Simulation summary

formula; symmetry; functional; result
monoclinic Sc8P3S4; C2/m, no. 12; r²SCAN; "unscreened free-carrier plasma energy ħω_p 3.02 eV; smallest eigenvalue of the unscreened plasma frequency tensor 2.87 eV; ħω of the lowest plasmon 18.47 eV; fraction of incident sunlight absorbed by an opaque specimen 51 %; luminous transmittance T_lum for a 10 nm thin film 56 %; energy width ΔE of the hyperbolic window 0.00 eV"
tetragonal Ca2AuGa7 intermetallic; P-4m2, no. 115; r²SCAN; "unscreened free-carrier plasma energy ħω_p 5.00 eV; smallest eigenvalue of the unscreened plasma frequency tensor 2.48 eV; ħω of the lowest plasmon 13.30 eV; fraction of incident sunlight absorbed by an opaque specimen 37 %; luminous transmittance T_lum for a 10 nm thin film 15 %; energy width ΔE of the hyperbolic window 0.00 eV"
hexagonal TbTc2 intermetallic; P63/mmc, no. 194; r²SCAN; "unscreened free-carrier plasma energy ħω_p 3.92 eV; smallest eigenvalue of the unscreened plasma frequency tensor 3.77 eV; ħω of the lowest plasmon 10.25 eV; −Re(ε)/Im(ε) at a wavelength of 633 nm 0.24; fraction of incident sunlight absorbed by an opaque specimen 32 %; luminous transmittance T_lum for a 10 nm thin film 15 %"
monoclinic V3W2 intermetallic; C2/m, no. 12; r²SCAN; "unscreened free-carrier plasma energy ħω_p 5.74 eV; smallest eigenvalue of the unscreened plasma frequency tensor 5.47 eV; ħω of the lowest plasmon 10.76 eV; −Re(ε)/Im(ε) at a wavelength of 633 nm 0.00; fraction of incident sunlight absorbed by an opaque specimen 36 %; luminous transmittance T_lum for a 10 nm thin film 18 %"